{"formula": "SnNS", "sg": "P21/c", "xc": "r2SCAN with spin–orbit coupling", "intrinsic electrical conductivity in the most conductive direction divided by the relaxation time at 900 K [×10¹⁸ per Ω m s]": 0.0014, "intrinsic conductivity per relaxation time σ/τ at 900 K along the second most conductive axis [×10¹⁸ per Ω m s]": 0.0013}
{"formula": "Ag₂Li₇", "sg": "No. 162", "xc": "DFT (PBEsol)", "remark": "without LO-TO splitting", "highest optical phonon frequency at Γ [cm-1]": 383}
{"formula": "ErGa₄Ti₂", "sg": "No. 139", "xc": "r2SCAN meta-GGA", "site-averaged Ti spin moment (incl. induced contributions) [μ_B]": 0.88}
{"formula": "Rb3VCl6", "sg": "C2/c", "xc": "r2SCAN+U+rVV10", "avg. Bader vol. (Rb) [Å3]": 27.4, "avg. Bader vol. (V) [Å3]": 9.4, "avg. Bader vol. (Cl) [Å3]": 31.6}
{"formula": "H₆IrNa₂O₆(0 0 1) slab", "sg": "No. 2", "case": "outermost layer OH, subsurface Na", "xc": "r2SCAN+rVV10", "outward relaxation of surface O atoms relative to the slab center [Å]": -0.07, "outward relaxation of surface H atoms relative to the slab center [Å]": 0.40}
{"formula": "Mo₂NiTi₂", "sg": "No. 139", "xc": "r2SCAN meta-GGA", "ΔHf [eV atom⁻¹]": -0.3}
{"formula": "O₁₄Tl₃V₅", "sg": "No. 157", "xc": "r2SCAN with spin–orbit coupling", "hole-band spin splitting [meV]": 0.00, "SOC-induced conduction-band spin splitting [meV]": 0.00}
{"formula": "AsBa₂MgSb", "sg": "No. 36", "case": "electrons", "xc": "HSE06 with spin–orbit coupling", "Seebeck coefficient at 300 K and a carrier concentration of 1e+18 cm⁻³ [μV/K]": -392, "Seebeck coefficient at 300 K and a carrier concentration of 1e+19 cm⁻³ [μV/K]": -202, "Seebeck coefficient at 300 K and a carrier concentration of 1e+20 cm⁻³ [μV/K]": -63, "Seebeck coefficient at 300 K and a carrier concentration of 1e+21 cm⁻³ [μV/K]": -31}
{"formula": "Cs4CuO2", "sg": "C2/m", "xc": "r2SCAN+rVV10", "E above hull [meV/atom]": 0.0, "E_coh [eV atom⁻¹]": 2.89, "D_calc [g/cm³]": 3.57}
{"formula": "F₆KTc", "sg": "No. 225", "xc": "r2SCAN with spin–orbit coupling", "magnetocrystalline anisotropy K [MJ/m³]": -5.35, "magnetic anisotropy ΔE [meV per magnetic atom]": -6.1, "spin part of the magnetisation [T]": 0.13}
{"formula": "Zr3PdCu2Al3", "sg": "P-62m", "xc": "r2SCAN meta-GGA", "R at λ = 450 nm [%]": 52, "R at λ = 550 nm [%]": 52, "R at λ = 633 nm [%]": 54, "R at λ = 650 nm [%]": 54}
{"formula": "příbramite (copper antimony diselenide)", "sg": "No. 62", "case": "Cu and Sb on each other's sites, charge: 0", "xc": "r2SCAN+rVV10", "formation energy of a pair of neighbouring anti-site defects [eV]": 1.80}
{"formula": "InTe", "sg": "R3m", "xc": "r2SCAN+rVV10 and r2SCAN", "highest longitudinal piezoelectric constant e [C m⁻²]": 0.07, "maximum d33 over all directions [pC/N]": 2.5, "max. shear d coefficient [pC/N]": 4.9, "magnitude of the piezoelectric charge constant under hydrostatic pressure [pC/N]": 1.8, "maximum longitudinal piezoelectric voltage coefficient [mV m/N]": 27.9, "highest thickness coupling coefficient k_t² [%]": 0.1}
{"formula": "Cu₃Au (110) (Pm3̄m)/GdAlO₃ (001) (Pnma) junction", "xc": "r2SCAN+rVV10", "shortest film–substrate distance [Å]": 1.88, "interface dipole barrier [eV]": 0.18}
{"formula": "Na₂O₂Ra₂S₄U", "sg": "No. 2", "xc": "r2SCAN meta-GGA", "electron effective mass for density of states calculations [m₀]": 24, "effective density of states at the conduction band edge at 300 K [per cm³]": 2.9e+21, "E_CB2 − E_CB1 [eV]": 0.23, "effective mass of holes [m₀]": 3.8, "m*_DOS,h [m₀]": 4.9, "effective density of states for holes at T = 300 K [per cm³]": 2.8e+20}
{"formula": "BiLa₃Sb₃Y", "sg": "No. 38", "xc": "HSEsol", "calculated electronic band gap [eV]": 0.0}
{"formula": "HfRhPdZn", "sg": "F-43m", "xc": "r2SCAN meta-GGA", "avg. Bader vol. (Hf) [Å3]": 12.5, "avg. Bader vol. (Rh) [Å3]": 19.2, "avg. Bader vol. (Pd) [Å3]": 18.2, "avg. Bader vol. (Zn) [Å3]": 12.4}
{"formula": "ZnP₂O₆ (zinc metaphosphate)", "sg": "No. 9", "xc": "r2SCAN meta-GGA", "position of the strongest Raman peak [cm-1]": 1206, "area percentage of the strongest Raman peak": 20, "Raman scattering efficiency of the most intense mode [×10⁻⁹ per cm per sr]": 33, "Raman efficiency (total) [×10⁻⁹ per cm per sr]": 160, "average ion-clamped dielectric constant": 2.48}
{"formula": "ordered Mg₀.₅Zn₀.₅S", "sg": "No. 115", "case": "Eu_Zn", "xc": "r2SCAN with HSE06 band edges", "number of singly occupied orbitals in the +1 charge state": 6, "number of singly occupied orbitals in the 0 charge state": 7}
{"formula": "CeKPuS₄", "sg": "No. 74", "xc": "r2SCAN+rVV10", "Pu–S nearest-neighbor distance [Å]": 2.74, "Ce–S nearest-neighbor distance [Å]": 2.80, "K–S nearest-neighbor distance [Å]": 2.97}
{"formula": "Cr₂FeNZn", "sg": "No. 123", "xc": "r2SCAN meta-GGA", "modulus of the nitrogen nuclear quadrupole coupling e²Qq/h [MHz]": 0.648, "highest nuclear quadrupole resonance frequency of nitrogen [MHz]": 0.486}
{"formula": "Ge₂HoNi₂", "sg": "No. 139", "xc": "r2SCAN meta-GGA", "perceptual lightness L*": 69, "CIELAB b*": -2, "colour coordinate C* (CIELAB)": 2}
{"formula": "MnO₆SbZn₂", "sg": "No. 1", "case": "at 600 K", "xc": "r2SCAN+U", "a-axis lattice thermal conductivity of a single 100 nm grain [W m⁻¹ K⁻¹]": 2.7, "b-axis lattice thermal conductivity of a single 100 nm grain [W m⁻¹ K⁻¹]": 2.5, "lattice thermal conductivity along the c axis within a single 100 nm grain [W m⁻¹ K⁻¹]": 2.6}
{"formula": "CaSi (calcium monosilicide)", "sg": "No. 63", "xc": "r2SCAN meta-GGA", "unscreened Drude plasma frequency ħω_p [eV]": 2.57, "lowest principal unscreened plasma frequency [eV]": 1.48, "position of the lowest plasmon resonance [eV]": 13.86, "αs (opaque sample) [%]": 61, "visible light transmission (VLT) through a 10 nm film [%]": 34, "width of the hyperbolic region [eV]": 0.00}
{"formula": "Ba3GaSb3", "sg": "Pnma", "case": "(010) surface, ending in 2 Ba over 2 Sb, from the bulk band edges", "xc": "r2SCAN+rVV10", "surface electron affinity [eV]": 2.9}
{"formula": "Y3Ag2Al4", "sg": "C2/m", "xc": "r2SCAN meta-GGA", "imaginary part of the interband dielectric function at 0.5 eV": 36, "imaginary part of the interband dielectric function at 0.75 eV": 30, "imaginary part of the interband dielectric function at 1 eV": 49, "imaginary part of the interband dielectric function at 1.25 eV": 34, "imaginary part of the interband dielectric function at 1.5 eV": 23, "imaginary part of the interband dielectric function at 2 eV": 14}
{"formula": "C₁₅H₁₆INO", "sg": "No. 2", "xc": "r2SCAN+rVV10", "avg. Bader vol. (C) [Å3]": 10.4, "avg. Bader vol. (H) [Å3]": 6.3, "avg. Bader vol. (O) [Å3]": 14.5, "avg. Bader vol. (N) [Å3]": 10.5, "avg. Bader vol. (I) [Å3]": 57.3}
{"formula": "Ge₂Hg₃K₂S₈", "sg": "No. 5", "case": "holes", "xc": "HSE06 with spin–orbit coupling", "Seebeck coefficient at 300 K and a carrier concentration of 1e+18 cm⁻³ [μV/K]": 460, "Seebeck coefficient at 300 K and a carrier concentration of 1e+19 cm⁻³ [μV/K]": 266, "Seebeck coefficient at 300 K and a carrier concentration of 1e+20 cm⁻³ [μV/K]": 100, "Seebeck coefficient at 300 K and a carrier concentration of 1e+21 cm⁻³ [μV/K]": 25}
{"formula": "MnSiTe₃", "sg": "No. 148", "xc": "r2SCAN+rVV10", "d ln μ/d ln V of the magnetic moment μ": 0.19, "bulk modulus −V(∂P/∂V) [GPa]": 24.5}
{"formula": "AgCu6Ge", "sg": "P-6m2", "xc": "MACE-MPA-0 (machine-learned potential)", "ΔHf [eV atom⁻¹]": 0.0}
{"formula": "NiPt₄Ta", "sg": "No. 65", "xc": "r2SCAN meta-GGA", "total DOS at the Fermi energy calculated with SOC [per eV per atom]": 0.67, "cohesive energy including spin-orbit coupling [eV atom⁻¹]": 5.99}
{"formula": "KPtF₆ (potassium hexafluoroplatinate(V))", "sg": "No. 148", "xc": "r2SCAN meta-GGA", "platinum 5d density of states at the Fermi energy per eV per platinum atom": 2.74, "fluorine 2p density of states at the Fermi energy per eV per fluorine atom": 0.54}